DFT results

Mo₂Sc₂C₃ (space group C2/m); DFT-r2SCAN; mean Sc Bader volume: 10.1 Å^3; mean Mo Bader volume: 16.0 Å^3; mean C Bader volume: 13.1 Å^3
Mn₂SrCsI₈ (space group P3̄); r2SCAN+U+rVV10; mean Cs Bader volume: 44.4 Å^3; mean Sr Bader volume: 20.4 Å^3; mean Mn Bader volume: 16.0 Å^3; mean I Bader volume: 52.7 Å^3
ZnAgSr (space group P6̄m2); DFT-r2SCAN; mean Sr Bader volume: 20.8 Å^3; mean Ag Bader volume: 31.3 Å^3; mean Zn Bader volume: 25.7 Å^3
AlFeCrHf (space group F4̄3m); DFT-r2SCAN; mean Hf Bader volume: 14.1 Å^3; mean Cr Bader volume: 15.4 Å^3; mean Fe Bader volume: 17.9 Å^3; mean Al Bader volume: 11.4 Å^3
CuPd₄Sr₂Sb₃ (space group P4̄m2); DFT-r2SCAN; mean Sr Bader volume: 19.1 Å^3; mean Pd Bader volume: 22.4 Å^3; mean Cu Bader volume: 16.5 Å^3; mean Sb Bader volume: 25.7 Å^3
GaKGeTe₃ (space group Cmcm); r2SCAN+rVV10; mean K Bader volume: 22.5 Å^3; mean Ga Bader volume: 17.1 Å^3; mean Ge Bader volume: 19.4 Å^3; mean Te Bader volume: 42.6 Å^3
Ti₄PS₅ (space group C2/m); DFT-r2SCAN; mean Ti Bader volume: 9.2 Å^3; mean P Bader volume: 20.9 Å^3; mean S Bader volume: 24.2 Å^3
AgCaF₅ (space group P1̄); DFT-r2SCAN; mean Ag Bader volume: 14.4 Å^3; mean Ca Bader volume: 11.8 Å^3; mean F Bader volume: 14.7 Å^3
BaSrInSbO6 (space group F-43m); DFT-r2SCAN; mean Ba Bader volume: 21.5 Å^3; mean Sr Bader volume: 17.3 Å^3; mean In Bader volume: 10.7 Å^3; mean Sb Bader volume: 8.5 Å^3; mean O Bader volume: 13.5 Å^3
SnMgCuS₄ (space group Imma); DFT-r2SCAN; mean Cu Bader volume: 13.8 Å^3; mean Mg Bader volume: 5.5 Å^3; mean Sn Bader volume: 14.7 Å^3; mean S Bader volume: 26.2 Å^3
PtTi₂As₂ (space group P6₃/mmc); DFT-r2SCAN; mean Ti Bader volume: 11.2 Å^3; mean Pt Bader volume: 20.2 Å^3; mean As Bader volume: 21.6 Å^3
AlCoTi₂ (space group I4/mmm); DFT-r2SCAN; mean Ti Bader volume: 13.3 Å^3; mean Co Bader volume: 18.2 Å^3; mean Al Bader volume: 13.4 Å^3